{"formula": "Sc2S5", "sg": "No. 2", "xc": "r2SCAN+rVV10", "cell volume [Å³]": 1383, "number of atoms in the cell": 63}
{"formula": "PbBrCl3", "sg": "P-1", "xc": "r2SCAN+rVV10", "volume of the unit cell (Z = 2) [Å³]": 279.7}
{"formula": "Zr5Sn4", "sg": "No. 193", "xc": "r2SCAN", "cell volume [Å³]": 401.8, "number of atoms in the cell": 18}
{"formula": "alpha-Ti", "sg": "P63/mmc", "xc": "MACE-MPA-0 (machine-learned potential)", "volume of the conventional unit cell (2 atoms) [Å³]": 34.55}
{"formula": "Cu2YGaSe4", "sg": "No. 121", "xc": "HSE06", "conventional cell volume (Z = 2) [Å³]": 390.9}
{"formula": "VGe2", "sg": "No. 180", "xc": "PBEsol", "unit cell volume [Å³]": 127.9, "number of atoms in the cell": 9}
{"formula": "ordered BaTa0.5Nb0.5O3", "sg": "No. 123", "xc": "SevenNet-l3i5 (machine-learned potential)", "cell volume (10 atoms) [Å³]": 142.5, "volume per atom [Å³]": 14.25}
{"formula": "Sr2Mg5Si3", "sg": "P4mm", "xc": "r2SCAN+D4", "cell volume V (10 atoms) [Å³]": 237.5, "volume per atom [Å³]": 23.75}
{"formula": "L12 CrPt3", "xc": "rVV10", "unit cell volume (4 atoms) [Å³]": 61.54, "volume per atom [Å³]": 15.39}
{"formula": "Hf2CP", "sg": "P63/mmc", "xc": "r2SCAN", "unit-cell volume [Å³]": 121.3, "number of formula units Z": 2}
{"formula": "ordered Sr2.5Ca1.5NiS6", "sg": "No. 155", "xc": "HSE06", "unit cell volume (hexagonal axes, 66 atoms) [Å³]": 1520}
{"formula": "Sr2PbTiO6", "sg": "No. 99", "xc": "PBEsol", "volume of the conventional unit cell (Z = 1) [Å³]": 140.4}
{"formula": "Pb3STe2", "sg": "No. 139", "xc": "PBEsol", "unit-cell volume (Z = 2) [Å³]": 371.0}
{"formula": "SnS", "sg": "Pnma", "xc": "PBEsol", "conventional cell volume [Å³]": 187.8, "number of atoms in the cell": 8, "volume per atom [Å³]": 23.48}
{"formula": "FeAg7As4", "sg": "No. 15", "xc": "PBE", "cell volume V (48 atoms) [Å³]": 962.4, "volume per atom [Å³]": 20.05}
{"formula": "rocksalt CaO", "xc": "rigid-ion Morse (force field)", "volume of the unit cell (8 atoms) [Å³]": 108.9}